First-principles data

Calculations on monoclinic disilicon hexabromide (SiBr3) (space group C2/m, No. 12) with r2SCAN+rVV10 yield an elastic constant C11 of 19.2 GPa, an elastic constant C12 of 4.2 GPa, an elastic constant C13 of 2.6 GPa, an elastic constant C22 of 19.7 GPa, an elastic constant C23 of 2.7 GPa and an elastic constant C33 of 21.3 GPa.